Task: estimate the LDA result for an Ag₂Cu₃(100) slab in P4/mmm, no. 123 (6.9 Å film) (remark: doubtful: it includes the strain energy of another functional's geometry).
Answer: specific surface energy 1.6 J m-2

Task: estimate the PBEsol result for MoN in Pm-3m.
Answer: transverse sound velocity v_t of the polycrystalline aggregate 5.027 km/s and θ_D^el 740.6 K

Task: estimate the r²SCAN+rVV10 result for non-crystalline Ge-Se-Te-S (30 at.% Se, 26 at.% Te and 10 at.% S, balance Ge) (remark: a learned potential made the glass).
Answer: harmonic c_V at 500 K 0.288 J/(g K) and harmonic c_V at 600 K 0.290 J/(g K)

Q: What does r²SCAN+rVV10 give for O₄Pb₂SbTl in Pmn2₁, no. 31?
A: The mean atomic volume is 19 Å3/atom.

Task: estimate the r2SCAN result for ZrGe2 on InAlP2(110).
Answer: γ_int 0.537 J m-2

Q: What does r2SCAN give for Au₅Mg in C2/m, no. 12?
A: The intraband plasma frequency is 7.48 eV, the rms band velocity at the Fermi level is 11.6 ×10⁵ m/s, the product of resistivity and mean free path is 10.5 ×10⁻¹⁶ Ω m², the lowest Drude plasma frequency is 7.27 eV, the maximum plasma frequency is 7.79 eV and the ρλ along the most favorable axis is 9.84 ×10⁻¹⁶ Ω m².

Task: estimate the r2SCAN result for Co₅Ga₆Ir in Cmmm, no. 65.
Answer: ΔH_f -0.2 eV/atom

Q: What does r²SCAN with HSE06 band edges give for the point defect V_Mg in BMg₃N₃ in P6₃/mmc, no. 194 (site 4f at 1/3 2/3 0.12)?
A: The E_ZPL (hole capture, initial charge -2) is 1.69 eV, the lattice relaxation energy for hole capture by the -2 charge state is 0.51 eV, the mean phonon energy ħω for hole capture at q = -2 is 59 meV, the lower-bound estimate of the Huang–Rhys parameter S for hole trapping in charge state -2 is 8.6, the classical energy barrier for hole capture by multiphonon emission at charge -2 is 0.69 eV and the emission maximum assuming radiative hole capture by a center of charge -2 is 1.18 eV.